Calculated properties

Crystal	Symmetry	Functional	Result
orthorhombic Mn2SnTe4	Pnma	r²SCAN+rVV10	energy above hull 55 meV/atom; cohesive energy 3.28 eV/atom; states at Fermi level 0.06 per eV per atom; unenhanced Sommerfeld coefficient 0.98 mJ/(mol K²); density 5.78 g/cm³; formation energy with spin-orbit coupling -0.357 eV/atom
monoclinic Mg2HfTa3N6	C2/m	DFT (r2SCAN)	energy above hull 110 meV/atom; cohesive energy 6.59 eV/atom; states at Fermi level 0.25 per eV per atom; unenhanced Sommerfeld coefficient 7.1 mJ/(mol K²); density 11.18 g/cm³; formation energy with spin-orbit coupling -1.382 eV/atom
orthorhombic Y3Ni4Ga4	Immm	DFT (r2SCAN)	energy above hull 44 meV/atom; cohesive energy 4.45 eV/atom; states at Fermi level 0.60 per eV per atom; unenhanced Sommerfeld coefficient 15.4 mJ/(mol K²); density 6.73 g/cm³
hexagonal TaVB4	P6/mmm	DFT (r2SCAN)	energy above hull 35 meV/atom; cohesive energy 6.96 eV/atom; states at Fermi level 0.36 per eV per atom; unenhanced Sommerfeld coefficient 5.04 mJ/(mol K²); density 8.97 g/cm³; formation energy with spin-orbit coupling -0.725 eV/atom